{"compound": "Na3HF2", "space_group": "P-3m1", "method": "DFT (LDA)", "wavenumber of the lowest-lying optical phonon at the Brillouin zone centre (negative if imaginary) [cm-1]": 126.7}
{"compound": "Rb2CaMgF6", "space_group": "Fm-3m", "method": "SevenNet-0+D3(BJ) (machine-learned potential)", "wavenumber of the lowest-lying optical phonon at the Brillouin zone centre (negative if imaginary) [cm-1]": 74.37}
{"compound": "ordered Cd0.6Hg0.4S0.8Te0.2", "space_group": "Imm2, orthorhombic", "system": "under biaxial strain of +3% in the (100) plane, other dimensions fixed", "method": "Stillinger-Weber (force field)", "wavenumber of the lowest-lying optical phonon at the Brillouin zone centre (negative if imaginary) [cm-1]": 43.07}
{"compound": "NaB2NbO6", "space_group": "R-3, rhombohedral", "method": "N12", "wavenumber of the lowest-lying optical phonon at the Brillouin zone centre (negative if imaginary) [cm-1]": 140.1, "average electronic part of the relative permittivity": 3.666, "n_avg (long-wavelength limit, mean over directions)": 1.915, "optical anisotropy Δn (ne − no)": -0.359}
{"compound": "MnCaSi2O6", "space_group": "R-3, rhombohedral", "system": "uniaxial [11-20] strain of -2%", "method": "SevenNet-l3i5 (machine-learned potential)", "wavenumber of the lowest-lying optical phonon at the Brillouin zone centre (negative if imaginary) [cm-1]": 117.9}
{"compound": "In4Sc4Y5", "space_group": "I4/m, tetragonal", "method": "MACE-MPA-0 (machine-learned potential)", "wavenumber of the lowest-lying optical phonon at the Brillouin zone centre (negative if imaginary) [cm-1]": 35.90}
{"compound": "PbRhNb", "space_group": "F-43m, cubic", "method": "DFT-HSE06", "wavenumber of the lowest-lying optical phonon at the Brillouin zone centre (negative if imaginary) [cm-1]": 164.8}
{"compound": "ordered Sn0.2Si0.3Ge0.5", "space_group": "R3m, rhombohedral", "system": "applied [0001]–[1-100] shear of +0.75%", "method": "DFT-r2SCAN", "wavenumber of the lowest-lying optical phonon at the Brillouin zone centre (negative if imaginary) [cm-1]": 40.02}
{"compound": "CaS2O6", "space_group": "R3", "method": "optB88-vdW", "wavenumber of the lowest-lying optical phonon at the Brillouin zone centre (negative if imaginary) [cm-1]": 94.98}
{"compound": "TlHF2", "space_group": "R-3m, rhombohedral", "method": "SevenNet-0 (machine-learned potential)", "wavenumber of the lowest-lying optical phonon at the Brillouin zone centre (negative if imaginary) [cm-1]": 87.22}
{"compound": "Al2B2P3Sb", "space_group": "R3m, rhombohedral", "method": "PET-OMAD-S (machine-learned potential)", "wavenumber of the lowest-lying optical phonon at the Brillouin zone centre (negative if imaginary) [cm-1]": 65.76}
{"compound": "MnSr2TeO6", "space_group": "I4/m, tetragonal", "method": "PET-OMat-S (machine-learned potential)", "remark": "not the ground state", "wavenumber of the lowest-lying optical phonon at the Brillouin zone centre (negative if imaginary) [cm-1]": -59.91}
{"compound": "TlSe-type InGaTe2", "space_group": "I4/mcm", "system": "at 1 GPa", "method": "DFT (LDA)", "remark": "doubtful", "wavenumber of the lowest-lying optical phonon at the Brillouin zone centre (negative if imaginary) [cm-1]": -51.71}
{"compound": "ScGaN2", "space_group": "P2/m", "system": "+1.2% biaxial strain in the (100) plane", "method": "PET-OMAD-S (machine-learned potential)", "wavenumber of the lowest-lying optical phonon at the Brillouin zone centre (negative if imaginary) [cm-1]": 93.93}
{"compound": "niobium disulfide", "space_group": "P42/mnm, tetragonal", "system": "pressurized to 2.5 GPa", "method": "DFT-HSE06", "wavenumber of the lowest-lying optical phonon at the Brillouin zone centre (negative if imaginary) [cm-1]": 43.40}
{"compound": "CuAsS", "space_group": "P-3m1, trigonal", "system": "-1.6% (10-10) biaxial strain", "method": "MACE-MPA-0 (machine-learned potential)", "wavenumber of the lowest-lying optical phonon at the Brillouin zone centre (negative if imaginary) [cm-1]": 44.58}